Simulation summary

Crystal, Space group, System, Method, Result
hexagonal tungsten bronze-type AlF3, -, "O_F defect, 4c position, (x, y, z) = (0, 0.03, 0.25), growth chemical potentials minimizing the defect's E_form", r2SCAN with HSE06 band edges, "formation energy (charge 0, Fermi level at VBM) 1.87 eV; formation energy (charge -1, Fermi level at VBM) 6.98 eV"
tetragonal CaLaRu2Si2, "P4mm, no. 99", -, DFT (r2SCAN), n(La 5d) per atom summed over filled states 2.2; normalized first moment of the occupied La 5d projected density of states about E_F -2.26 eV; n(La 4f) per atom summed over filled states 0.2; normalized first moment of the occupied La 4f projected density of states about E_F -1.80 eV; n(Ru 4d) per atom summed over filled states 7.6; normalized first moment of the occupied Ru 4d projected density of states about E_F -2.63 eV
rhombohedral SrPdAuZn, "R3m, no. 160", -, DFT (r2SCAN), modulus of the palladium nuclear quadrupole coupling e²Qq/h 98.4 MHz; highest-frequency Pd NQR line 29.5 MHz; principal EFG component V_zz at the Zn site 7.11 ×10²¹ V/m²; electric field gradient asymmetry η at the zinc nucleus 0.00; modulus of the zinc nuclear quadrupole coupling e²Qq/h 21.0 MHz; highest-frequency Zn NQR line 6.29 MHz
Y3Ni2, C2/m, -, DFT (r2SCAN), max. atomic moment 0.07 μB; volume magnetization μ_0M 0.04 T; magnitude of the spin polarisation of the Fermi-level density of states 19 %; FM stabilisation energy against the most favourable competing order 11 meV per magnetic atom
monoclinic K2Sb3S6, "C2/m, no. 12", "wavelength: 633, thickness: 10", r2SCAN+rVV10, a* 2; color coordinate b* -8; chroma in the L*a*b* color space 8; solar absorptivity of a planar surface 72 %; light transmittance τ_v of a layer of thickness 10 nm under daylight illumination 62 %; hyperbolic bandwidth 0.39 eV
trigonal Ba3Si6O6(CN2)3N4, "P3, no. 143", -, PBE0, calculated band gap 6.24 eV
Li2PtH6, Fm-3m, Cd on Li's site, hybrid DFT (HSE06), (+1/0) thermodynamic transition level above the valence band edge 3.86 eV; donor ionization energy (+1/0) 0.03 eV
tetragonal Sr2Pd4AgIn3, "P-4m2, no. 115", -, DFT (r2SCAN), real part of the relative permittivity at 633 nm -11; absorptive part ε_2 of the complex permittivity for 633 nm light 8.0